DFT results

compound & space group & method & ΔEf [eV atom⁻¹] \\
\hline
BaRhO3 & R-3m & r²SCAN & -1.86 \\